Computed values

compound  space group  functional  result
NbAl5  P6322  r2SCAN  volume of the conventional unit cell (Z = 2) 192.3 Å³; volume per atom 16.02 Å³
NaBiS2  I41/amd  PBE+D3  volume of the conventional unit cell 379.0 Å³; number of formula units Z 4
tetragonal NaPb₂IF₄  P4mm, No. 99  HSE06+D3  volume of the conventional unit cell 158.8 Å³; number of atoms in the cell 8
rhombohedral Au₃TaSeTe₃  R3m, No. 160  HSE06  volume of the conventional unit cell (hexagonal axes, 24 atoms) 736.8 Å³; volume per atom 30.70 Å³
triclinic C₆H₆Ga₂F₂O₄  P1̄, No. 2  HSE06+D3  volume of the conventional unit cell 216.1 Å³; number of atoms in the cell 20
monoclinic Ta₃PdSi₃  C2/m, No. 12  r2SCAN  volume of the conventional unit cell (28 atoms) 426.4 Å³
C14 ZrAl2  P63/mmc  PBEsol  volume of the conventional unit cell (Z = 4) 208.0 Å³; volume per atom 17.33 Å³
rhombohedral KBe₂NpBr₈  R3̄, No. 148  r2SCAN+rVV10  volume of the conventional unit cell (hexagonal axes) 1055 Å³; number of atoms in the cell 36